With HSE06, we obtain for a (100) film of As2 Sr1 Zn2 (~8 Å thick, indexed on the ordered crystal's axes) (remark: doubtful: this k-mesh is coarse for a metal) a CBM depth below vacuum of 3.49 eV.

With HSE06, we obtain for AuTcBr6 [C2/m] a theoretical energy band gap of 1.24 eV.

With TASK, we obtain for tetragonal Pu1 Se2 [P4/nmm] (+1.5% (001) biaxial strain, out-of-plane dimension fixed) an average DOS within approximately ±0.2 eV of the Fermi level of 0.886 states/eV per atom, a spin polarization near the Fermi level of 85.11 % and a largest local magnetic moment (spin contribution) of 5.169 μ_B.

Calculations on Nb2WMo [F-43m] with r2SCAN yield a B0 of 236 GPa.

Calculations on FeB-type YNi with PBE0 yield an E_f of -0.39 eV atom⁻¹.

Calculations on monoclinic Al2 B2 Ga1 P5 [Cm] (+4.5% uniaxial deformation along [010], cell otherwise fixed) with r2SCAN yield a minimum optical phonon frequency ω_min at the Γ point (imaginary modes negative) of 113.7 cm⁻¹.

With r2SCAN, we obtain for rhombohedral Co2 Fe7 Zr3 [R-3m] a ρλ product along the least favorable axis of 19.2 ×10⁻¹⁶ Ω m² and a spin polarization of the current of 59 %.

With r2SCAN, we obtain for rubidium-site strontium in cubic Cr1 F6 Na1 Rb2 [Fm-3m] (1 out of 6) a total spin moment per cell of 10 μ_B and a largest local magnetic moment (spin contribution) of 2.956 μ_B.

Calculations on a random alloy of Nb1.5V0.5CAs [P63/mmc] with r2SCAN yield an E_f of -0.69 eV atom⁻¹.

With HSE06, we obtain for antimony-site tungsten in monoclinic F1 O2 Sb1 [Cc] (remark: further charges may be stable) a (+1/0) defect level above the top of the valence band of 3.18 eV and a (+1/0) defect level below the bottom of the conduction band of 0.05 eV.

Calculations on the (110) surface of Ti3VC2 [Imma] (ending in half a plane of C over Ti) with r2SCAN yield a surface energy σ of 2.58 J/m^2.

Calculations on orthorhombic La1 Ru1 Zn2 [Pnma] with r2SCAN yield a theoretical energy band gap of 0.00 eV.

Calculations on tetragonal Co4 Pd3 [I4/mmm] with r2SCAN + spin-orbit coupling yield a magnetization due to electron spin of 1.14 T.

With r2SCAN, we obtain for cubic H1 In2 Pd6 [Fm-3m] an absorption cross section per particle volume (C_abs/V) for a small sphere immersed in water, 400 to 700 nm of 17 μm²/μm³ and an absorption cross section per particle volume (C_abs/V) for a small sphere immersed in water, 700 to 1350 nm of 3.3 μm²/μm³.

Calculations on trigonal Fe2 Ga1 O9 Sr3 [P-3m1] with r2SCAN+U yield an average volume per atom of 11.4 Å^3/atom.

Calculations on a native oxygen interstitial in monoclinic ZnSiO3 pyroxene with r2SCAN with HSE06 band edges yield a (+1/0) defect level above the top of the valence band of 1.20 eV, a (+1/0) defect level below the bottom of the conduction band of 4.34 eV, a (-1/-2) defect level above the top of the valence band of 3.00 eV and a (-1/-2) defect level below the bottom of the conduction band of 2.54 eV.